First-principles data

trigonal In$_{8}$Te$_{4}$Se$_{3}$S (space group P3m1)
functional: HSE06+D3(BJ)
calculated largest E$_{g}$ near the Fermi energy: 0.437 eV
calculated highest occupied to lowest unoccupied eigenvalue gap: 0.437 eV

monoclinic Mg$_{2}$Sr$_{2}$As$_{3}$ (space group C2/m)
functional: HSE06+SOC
intrinsic electrical conductivity divided by the relaxation time at 600 K: 0.00049 ×10¹⁸ per Ω m s
intrinsic electrical conductivity divided by the relaxation time at 900 K: 0.019 ×10¹⁸ per Ω m s